* Hf3Fe8Ga in R3m, No. 160: r2SCAN average Hf Bader charge 1.37 e, average Fe Bader charge -0.50 e, average Ga Bader charge -0.13 e
* gallium arsenide in C2/m, No. 12: r2SCAN highest Γ-point phonon frequency of the simulation cell 278.4 1/cm
* CuAl in P4/mmm: r2SCAN Al quadrupolar coupling magnitude 1.30 MHz, highest-frequency Al NQR line 0.390 MHz
* C10H8CoN2O6V2 in P-1, No. 2: HSE06 calculated lowest direct bandgap 3.22 eV
* niobium digermanide in I4/mmm, No. 139: r2SCAN real part of the relative permittivity at 633 nm 7.9, ε_2 at 633 nm 24
* MgGa2SiN4 in I-42m, No. 121: r2SCAN Ga quadrupolar coupling magnitude 4.40 MHz, highest-frequency Ga NQR line 2.20 MHz, EFG V_zz (Si) -0.76 ×10²¹ V/m², EFG asymmetry parameter η at the Si site 0.00, EFG V_zz (N) -3.60 ×10²¹ V/m², EFG asymmetry parameter η at the N site 0.24
* Rb3Ag2PbCl9 in P-3m1, No. 164: r2SCAN+rVV10 unscreened Drude plasma frequency ħω_p 1.81 eV, smallest principal Drude plasma energy ħω_p 1.59 eV, energy of the lowest plasmon mode 1.98 eV, width of the transparency window above the plasmon 0.00 eV, negative of the ratio of the real to the imaginary part of the permittivity at 633 nm 0.07, opaque-surface solar absorptance α_sol 74 %
* KCaPS4 in P2_1/m, No. 11: r2SCAN+rVV10 shifted to the HSE06 gap long-wavelength refractive index 2.07, electronic part of the relative permittivity (ε_el) 4.29, index of refraction n for 589 nm light 2.14, Δn (long-wavelength limit) 0.053, Δn(589 nm) 0.063, reciprocal dispersive power 23
* Zr2NbGa in P4/mmm, No. 123: r2SCAN Zr 4d projected DOS at the Fermi level (states/eV per Zr atom) 0.75, Nb 4d projected DOS at the Fermi level (states/eV per Nb atom) 1.09, Ga 4s projected DOS at the Fermi level (states/eV per Ga atom) 0.017, Ga 4p projected DOS at the Fermi level (states/eV per Ga atom) 0.33
* B33 HfNi in Cmcm: r2SCAN single-axis rms displacement u_rms (Hf, 0 K) 0.031 angstrom, single-axis rms displacement u_rms (Ni, 0 K) 0.043 angstrom
* K2ReF6 in P-3m1: r2SCAN EFG V_zz (K) -0.77 ×10²¹ V/m², EFG asymmetry parameter η at the K site 0.00, K quadrupolar coupling magnitude 1.13 MHz, highest-frequency K NQR line 0.565 MHz, EFG V_zz (Re) 8.15 ×10²¹ V/m², EFG asymmetry parameter η at the Re site 0.00
* CoMoN2 in P6_3mc, No. 186: PBEsol S-wave velocity of the polycrystalline material 3.926 km s⁻¹, elastic-constant Debye temperature T_D 615.3 K
* V4WRu in P4/mmm, No. 123: r2SCAN second-order elastic constant C11 412 GPa, second-order elastic constant C12 166 GPa, second-order elastic constant C13 156 GPa, second-order elastic constant C33 413 GPa, second-order elastic constant C44 68.1 GPa, second-order elastic constant C66 66.1 GPa
* strontium metaborate in Pbcn, No. 60: r2SCAN single-axis rms displacement u_rms (Sr, 298 K) 0.085 angstrom, single-axis rms displacement u_rms (B, 298 K) 0.092 angstrom, single-axis rms displacement u_rms (O, 298 K) 0.110 angstrom
* Ta2PdSe6 in C2/m, No. 12, neutral point defect V_Ta, supercell size: 27 atoms: r2SCAN+rVV10 mean radial shift ⟨Δr⟩ of the defect's first neighbours (negative if inward) 0.091 angstrom, maximum host-atom displacement 0.703 angstrom
* amorphous aluminum zirconium oxide (Al0.6Zr0.4O1.7): r2SCAN+rVV10 (remark: a learned potential made the glass) Cahill minimum lattice thermal conductivity at 300 K 1.3 W/m·K, high-T Cahill-Watson-Pohl minimum thermal conductivity 1.6 W/m·K, longitudinal sound speed c_L 6.88 km s⁻¹, shear wave velocity 3.71 km s⁻¹
* LiBC in P63/mmc, at 300 K: r2SCAN lattice thermal conductivity κ_L of an individual 100 nm crystallite along the a axis 74 W/m·K, single-grain lattice thermal conductivity κ_l (b axis, 100 nm grain) 74 W/m·K, single-grain lattice thermal conductivity κ_l (c axis, 100 nm grain) 17 W/m·K
* Ag2CdZnF8 in P-1, No. 2: r2SCAN VB1–VB2 splitting in the spin channel of the VBM 0.04 eV
* CsK2IBr4 in C2/c, No. 15: r2SCAN+rVV10 EFG V_zz (Cs) -9.09 ×10²¹ V/m², EFG asymmetry parameter η at the Cs site 0.59, Cs quadrupolar coupling magnitude 0.754 MHz, highest-frequency Cs NQR line 0.156 MHz, EFG V_zz (I) 177 ×10²¹ V/m², EFG asymmetry parameter η at the I site 0.02
* Ba2LaRuO6 in C2/m, No. 12: r2SCAN average Ba Bader charge 1.58 e, average La Bader charge 2.07 e, average Ru Bader charge 2.15 e, average O Bader charge -1.23 e
* NbNiGe in Pnma, No. 62: r2SCAN average Nb Bader charge 1.12 e, average Ni Bader charge -0.43 e, average Ge Bader charge -0.69 e
* Ba5In3Ga2Sn in P-6m2: r2SCAN dip position in the reflection spectrum 500 nm, reflectance at the dip 48 %
* Ti4Rh3 in R-3, No. 148, (14-50) face: r2SCAN workfunction 4.27 eV
* CaAgAuZn2 in Imm2, No. 44: r2SCAN shear modulus μ 16.3 GPa, elastic modulus (E) 45.4 GPa, Poisson ratio (ν) 0.39, mass density 7.93 g/cm3, bulk modulus of elasticity 68.6 GPa, universal anisotropy index A^U 1.4